DFT results

formula, symmetry, method, remark, result
zirconium cobalt silicide Zr2CoSi3, P6_3/mmc, vdW-DF3-opt1, -, density of states within about 0.4 eV of the Fermi level 0.506 states/eV per atom
TiW3 intermetallic, Fm-3m, r²SCAN, -, permittivity at 633 nm (ε1) 1.2; permittivity at 633 nm (ε2) 21
barium molybdenum oxide Ba2MoO5, P1, r²SCAN, -, calculated least direct gap 2.72 eV
rubidium lead magnesium fluoride Rb4PbMg3F12, Im-3m, r²SCAN, -, calculated band gap with spin-orbit coupling 5.26 eV
non-crystalline Te0.5Ge0.25Sb0.25, -, r2SCAN+rVV10, a learned potential made the glass, harmonic heat capacity (500 K) 0.220 J/(g K); harmonic heat capacity (600 K) 0.220 J/(g K)
Y2CoRhZn, Imm2, r²SCAN, -, field gradient Vzz (Rh) -8.36 ×10²¹ V/m²; field gradient's asymmetry (Rh) 0.86; field gradient Vzz (Zn) 7.40 ×10²¹ V/m²; field gradient's asymmetry (Zn) 0.60; quadrupole coupling size (Zn) 21.8 MHz; highest NQR line (Zn) 6.17 MHz
Eu(CO3)F, C2, r²SCAN, -, gap slope with pressure 10.7 meV/GPa; calculated gap slope with log volume -1.07 eV; log moment slope with log volume 0.27; hydrostatic bulk modulus 99.7 GPa
CdPa4O10, I4/m, r²SCAN, -, plasma frequency 0.73 eV; rms Fermi velocity 0.89 ×10⁵ m/s; resistivity times mean free path 91.7 ×10⁻¹⁶ Ω m²; lowest plasma frequency 0.59 eV; highest plasma frequency 0.79 eV; resistivity times mean free path along best axis 77.7 ×10⁻¹⁶ Ω m²